Simulation summary

CuTa2 (P21/m)
functional: HISS
conventional cell volume: 96.40 Å³
number of formula units Z: 2
volume per atom: 16.07 Å³

cubic lithium sulfide
functional: PET-OMat-S (machine-learned potential)
conventional cell volume: 184.9 Å³
number of atoms in the cell: 12

wolframite-type GaTaO4 (P2/c)
functional: r2SCAN+rVV10
conventional cell volume (12 atoms): 126.2 Å³
volume per atom: 10.52 Å³

HgMgO6Zn4 (Cm)
functional: SevenNet-l3i5 (machine-learned potential)
conventional cell volume: 319.0 Å³
number of atoms in the cell: 24

Fe3MnNi3 (R3m)
functional: r2SCAN
remark: doubtful
conventional cell volume (hexagonal axes): 245.7 Å³
number of atoms in the cell: 21

Li2AlInSe4 (I-4)
functional: r2SCAN+D4
conventional cell volume (16 atoms): 390.2 Å³
volume per atom: 24.39 Å³

Al2As6BGaIn2 (Cm)
functional: GAM
conventional cell volume (Z = 2): 581.5 Å³

SbSnV6 (Pm-3)
functional: HSEsol+SOC
conventional cell volume (Z = 1): 114.3 Å³

Ge2PdSrZn (I-4m2)
functional: PBE
conventional cell volume (10 atoms): 203.9 Å³
volume per atom: 20.39 Å³

Sr2Au3Si (Pmm2)
functional: PBEsol
conventional cell volume: 143.3 Å³
number of formula units Z: 1
volume per atom: 23.88 Å³

antiperovskite CInTi3 (Pm-3m)
functional: r2SCAN
conventional cell volume: 75.80 Å³
number of formula units Z: 1

arsenic pentoxide (Fdd2)
functional: MACE-MPA-0 (machine-learned potential)
conventional cell volume (56 atoms): 943.2 Å³
volume per atom: 16.84 Å³

Hg3TeSe2 (Cmc21)
functional: PBEsol
conventional cell volume (Z = 4): 739.4 Å³

AuIrPtTa (I-4m2)
functional: r2SCAN
conventional cell volume: 126.2 Å³
number of formula units Z: 2

GeSi2 (C2/m)
functional: Tersoff (force field)
conventional cell volume: 250.2 Å³
number of formula units Z: 4

BiVO4 (Cmc21)
functional: PBE
conventional cell volume (Z = 4): 319.7 Å³
volume per atom: 13.32 Å³

BaLa2S4 (I-42d)
functional: r2SCAN
conventional cell volume (28 atoms): 720.2 Å³

Bi2Nb3P2Zr (P3m1)
functional: AM05
conventional cell volume (Z = 1): 158.8 Å³

W3Al4 (I4/mmm)
functional: r2SCAN
conventional cell volume: 213.8 Å³
number of atoms in the cell: 14
volume per atom: 15.27 Å³

BaSrZr2O6 (P4/mmm)
functional: PET-OMAD-S (machine-learned potential)
conventional cell volume (10 atoms): 143.5 Å³

Al3MnSi2Y3 (P-62m)
functional: r2SCAN
remark: not the ground state; doubtful
conventional cell volume (Z = 1): 173.9 Å³

Si3Ge2Sn (P3m1)
functional: HSE06
conventional cell volume (Z = 1): 138.9 Å³

BaBiNaNbO6 (F-43m)
functional: PBE
conventional cell volume (Z = 4): 609.1 Å³

AsK2Na (P63/mmc)
functional: r2SCAN+rVV10
conventional cell volume: 253.2 Å³
number of atoms in the cell: 8